Computed values

[r²SCAN+U] Cu5V2O10 in P21/c: unit cell volume (Z = 4) = 795.6 Å³, volume per atom = 11.70 Å³
[r²SCAN+U] monoclinic Mg4FeO5 in #12: unit cell volume = 380.0 Å³, number of formula units Z = 4
[PBEsol] Ag2CdSiO4 in I-42m: unit cell volume = 222.9 Å³, number of formula units Z = 2
[PET-OMat-S (machine-learned potential)] orthorhombic MnFeCoNi in #47: unit cell volume = 43.24 Å³, number of atoms in the cell = 4
[PET-OMat-S (machine-learned potential)] hexagonal Au2In in #194: unit cell volume (Z = 2) = 118.7 Å³, volume per atom = 19.78 Å³
[N12] monoclinic Cs2Rb4Au6SbAs3 in #6: unit cell volume = 507.2 Å³, number of formula units Z = 1
[HSE06+D3] C8H6N2O2S4 in P-1: unit cell volume (22 atoms) = 280.5 Å³
[r2SCAN] tetragonal La2Ru2PbSi in #99: unit cell volume (6 atoms) = 142.8 Å³
[r2SCAN] CuInSi2O6 in R32: unit cell volume (hexagonal axes) = 262.9 Å³, number of atoms in the cell = 30
[r2SCAN] Co6Al19 in C2/m: unit cell volume = 1417 Å³, number of formula units Z = 4
[PBE] orthorhombic NbW2Mo2 in #69: unit cell volume = 326.7 Å³, number of formula units Z = 4
[r2SCAN] Be4WN4 in R3m: unit cell volume (hexagonal axes, Z = 3) = 208.4 Å³, volume per atom = 7.720 Å³
[SevenNet-0+D3(BJ) (machine-learned potential)] tetragonal Ba2ZrTiO6 in #99: unit cell volume = 141.7 Å³, number of atoms in the cell = 10
[r2SCAN] Cu16CoGa15Se24S8 in P1: unit cell volume (Z = 1) = 1337 Å³
[MACE-MPA-0 (machine-learned potential)] RhPtO4 in Cmmm: unit cell volume = 133.7 Å³, number of atoms in the cell = 12
[r²SCAN+rVV10] cubic Cs9PTe3 in #221: unit cell volume (Z = 1) = 667.8 Å³